{"compound": "HfNi4Au", "space_group": "F-43m", "system": "(110) surface, no spin", "method": "DFT-PBEsol", "surface energy γ [J/m^2]": 2.52}
{"compound": "Sr6Te3S2Se", "space_group": "#5", "method": "SCAN+rVV10", "ΔEf [eV/atom]": -2.16}
{"compound": "rubidium calcium vanadium oxide (Rb2CaV2O7)", "space_group": "#14", "method": "DFT-HSE06", "theoretical minimum direct band gap [eV]": 5.16, "bandgap calculated with spin–orbit coupling (SOC) [eV]": 5.15}
{"compound": "B2AsP", "space_group": "#122", "method": "DFT-r2SCAN", "ρ [g/cc]": 4.19, "energy above the convex hull of competing phases [meV/atom]": 17, "crystal binding energy relative to isolated atoms [eV/atom]": 4.95}
{"compound": "Ca-La-Zn compound CaLaZn4", "space_group": "#44", "method": "DFT-r2SCAN", "bulk modulus K [GPa]": 50}
{"compound": "AgInTeS", "space_group": "I212121", "system": "+2% uniaxial strain along [100], other dimensions held", "method": "mBJ", "theoretical energy band gap [eV]": 1.19}
{"compound": "sodium copper chromium sulfide (NaCuCrS3)", "space_group": "#11", "method": "r²SCAN+SOC", "magneto-crystalline anisotropy energy density K_MCA [MJ/m³]": 0.076, "E_MAE [meV per magnetic atom]": 0.052, "anisotropy field [T]": 0.78, "magnetic hardness parameter κ": 1.26, "theoretical maximum energy product [kJ/m³]": 12, "spin magnetization [T]": 0.25}
{"compound": "Ca2Sn(100)/ZnSiO3(110) heterointerface, lattice match 2", "method": "r²SCAN+rVV10 with HSE06 band edges", "VBO (Ca2Sn − ZnSiO3) [eV]": 4.90, "CBO (Ca2Sn − ZnSiO3) [eV]": -0.272}
{"compound": "VRu3", "space_group": "Pmm2", "method": "DFT-r2SCAN", "first-neighbor distance r(V–Ru) [Å]": 2.60, "Ru–Ru nearest-neighbor distance [Å]": 2.62}
{"compound": "iron molybdenum telluride (FeMo2Te4)", "space_group": "#1", "method": "r²SCAN+rVV10", "(ρλ)_max (worst transport axis) [×10⁻¹⁶ Ω m²]": 256, "spin polarization of the current [%]": 26}
{"compound": "AlP(001)–Nb interface", "method": "DFT-r2SCAN", "interface energy E_int [J/m^2]": -0.28}
{"compound": "Y5In2Bi2", "space_group": "Cmce", "system": "dilute Ir solute", "method": "r²SCAN+rVV10", "remark": "it replaces In", "solution enthalpy at the solid solubility limit [eV]": -0.12, "change in volume on solute incorporation [Å³ per solute atom]": -11.1}
{"compound": "Sc-Ir-Pd compound Sc3IrPd2", "space_group": "#123", "method": "DFT-r2SCAN", "average Bader charge of Sc [e]": 1.61, "average Bader charge of Ir [e]": -1.83, "average Bader charge of Pd [e]": -1.50}
{"compound": "CoNbO4", "space_group": "C2/m", "system": "N on O's site, site 4i at 0.26 0 0.64, in equilibrium with the phases into which the crystal would decompose", "method": "r²SCAN with HSE06 band edges", "formation energy in the +1 charge state with the Fermi level at the valence band maximum [eV]": 2.48, "formation energy in the 0 charge state with the Fermi level at the valence band maximum [eV]": 3.84, "formation energy in the -1 charge state with the Fermi level at the valence band maximum [eV]": 6.08}
{"compound": "La2SeSTe4", "space_group": "#38", "method": "DFT (LDA)", "remark": "doubtful: it includes the strain energy of another functional's geometry", "ΔEf [eV/atom]": -1.31}
{"compound": "RhTa5O10F8", "space_group": "#2", "method": "r²SCAN+rVV10", "ρ [g/cc]": 6.76, "energy above the convex hull of competing phases [meV/atom]": 93, "crystal binding energy relative to isolated atoms [eV/atom]": 6.42}
{"compound": "CsMgH2F", "space_group": "P4/mmm", "method": "r²SCAN+D3(BJ)-ATM", "lowest optical phonon frequency at Γ (imaginary shown as negative) [cm-1]": 165.2, "one-third of the trace of the high-frequency dielectric tensor": 3.209, "isotropically averaged refractive index n(λ → ∞)": 1.791, "optical birefringence (extraordinary minus ordinary)": -0.058}
{"compound": "nickel molybdenum phosphide (NiMoP2)", "space_group": "#194", "method": "DFT-HSE06", "mean atomic volume [A^3/atom]": 13.1}
{"compound": "C18H16Cl2N4O2Se2", "space_group": "#2", "method": "HSE06+BSE", "lowest direct exciton binding energy [eV]": 1.435}
{"compound": "Ba-Rh-Cu compound Ba2RhCu", "space_group": "#160", "method": "r²SCAN+rVV10", "electronic DOS at the Fermi energy [per eV per atom]": 0.33}
{"compound": "RhAs11S12Br12(10-3) surface", "space_group": "#1", "method": "r²SCAN+rVV10", "surface energy γ [J/m^2]": 0.25}
{"compound": "RbBePO4", "space_group": "#33", "method": "DFT-r2SCAN", "magnitude of e²qQ/h at the Be site [MHz]": 0.106, "highest NQR transition frequency for Be [MHz]": 0.058, "Vzz(P) [×10²¹ V/m²]": 0.52, "ηQ(P)": 0.29}
{"compound": "silver tantalum vanadium selenide (Ag2TaV2Se6)", "space_group": "#12", "method": "DFT-r2SCAN", "E above hull [meV/atom]": 62, "crystal binding energy relative to isolated atoms [eV/atom]": 4.18, "ρ [g/cc]": 6.87, "formation enthalpy with spin-orbit coupling [eV/atom]": -0.705}
{"compound": "Ta-Rh-Pt-Cu compound TaRhPtCu", "space_group": "#119", "method": "DFT-r2SCAN", "plasma frequency [eV]": 5.32, "RMS Fermi velocity [×10⁵ m/s]": 6.47, "ρλ [×10⁻¹⁶ Ω m²]": 11.6, "lowest Drude plasma frequency [eV]": 4.49, "ħω_p (max) [eV]": 6.69, "ρλ product along the best axis [×10⁻¹⁶ Ω m²]": 7.33}